{"formula": "CuPt-ordered GaAlAs2", "xc": "GFN1-xTB (tight binding)", "volume of the conventional unit cell (hexagonal axes) [Å³]": 292.5, "number of formula units Z": 3}
{"formula": "HfSn3Si2Ge2O16", "sg": "Pmm2, #25", "xc": "MACE-MPA-0 (machine-learned potential)", "volume of the conventional unit cell (24 atoms) [Å³]": 255.7}